Simulation summary

crystal & symmetry & functional & energy of mixing from AgTlS2 and NaTlS2 in the R-3m structure [meV/atom] \\
\hline
Tl$_3$Ag$_2$NaS$_6$ & C2/m, No. 12 & r2SCAN-L & 2.416 \\